r2SCAN+rVV10 gives the orthorhombic lithium triborate (100)/cubic cadmium sulfide (110) interface a work of separation (WoS) of 0.490 J m-2, a minimum distance across the interface d_min of 2.27 angstrom and an interface dipole of -2.88 eV. DFT (r2SCAN) gives orthorhombic La2Y2GePTe2 (Cmm2) (periodic 2/2 multilayer) a mean nearest-neighbour (NN) distance of yttrium for a coordination number of 6 of 3.040 angstrom. r2SCAN+U shifted to the HSE06 gap gives monoclinic BaYFe4O7 (barium yttrium iron oxide) (C2) a refractive index at 589 nm for light polarized almost perpendicular to the bc plane of 2.17, an index of refraction along b at a wavelength of 589 nm of 2.17 and a refractive index at 6° from [001] at a wavelength of 589 nm of 3.85. DFT (r2SCAN) predicts that monoclinic Sc5HfN6 (scandium hafnium nitride) (C2/m) has a 3d-projected electron count per Sc site in the occupied bands of 1.5, a centroid of the occupied Sc 3d PDOS (E_F = 0) of -3.99 eV, a 5d-projected electron count per Hf site in the occupied bands of 2.1, a centroid of the occupied Hf 5d PDOS (E_F = 0) of -4.58 eV, a 2p-projected electron count per N site in the occupied bands of 4.2 and a centroid of the occupied N 2p PDOS (E_F = 0) of -4.14 eV.